HSE06 + spin-orbit coupling predicts that holes in CaCu₂S₂ in No. 164 has a Seebeck coefficient S at T = 900 K and doping concentration 1e+18 cm⁻³ of 727 μV K⁻¹, a Seebeck coefficient S at T = 900 K and doping concentration 1e+19 cm⁻³ of 529 μV K⁻¹, a Seebeck coefficient S at T = 900 K and doping concentration 1e+20 cm⁻³ of 334 μV K⁻¹ and a Seebeck coefficient S at T = 900 K and doping concentration 1e+21 cm⁻³ of 154 μV K⁻¹. HSE06 + spin-orbit coupling gives electrons in Cu₂CdSiTe₂S₂ in No. 42 a Seebeck coefficient S at T = 900 K and doping concentration 1e+18 cm⁻³ of -516 μV K⁻¹, a Seebeck coefficient S at T = 900 K and doping concentration 1e+19 cm⁻³ of -324 μV K⁻¹ and a Seebeck coefficient S at T = 900 K and doping concentration 1e+20 cm⁻³ of -156 μV K⁻¹. r2SCAN + spin-orbit coupling gives electrons in CaP3 in P-1 (remark: The undoped crystal's own electrons and holes change the coefficient by 10 μV/K or more up to 10¹⁹ per cm³ at 300 K, up to 10¹⁹ at 600 K and up to 10²⁰ at 900 K, and the second set's often at heavier doping and lower temperature too. Those values hang on the gap, and on giving electrons and holes the same relaxation time. r2SCAN usually makes a gap too narrow. HSE06 gives these bands a gap of 0.33 eV) a Seebeck coefficient S at T = 900 K and doping concentration 1e+18 cm⁻³ of -9 μV K⁻¹, a Seebeck coefficient S at T = 900 K and doping concentration 1e+19 cm⁻³ of -34 μV K⁻¹ and a Seebeck coefficient S at T = 900 K and doping concentration 1e+20 cm⁻³ of -103 μV K⁻¹. HSE06 + spin-orbit coupling gives electrons in Sr5(PO4)3F in P63/m a Seebeck coefficient S at T = 900 K and doping concentration 1e+18 cm⁻³ of -542 μV K⁻¹, a Seebeck coefficient S at T = 900 K and doping concentration 1e+19 cm⁻³ of -345 μV K⁻¹ and a Seebeck coefficient S at T = 900 K and doping concentration 1e+20 cm⁻³ of -162 μV K⁻¹.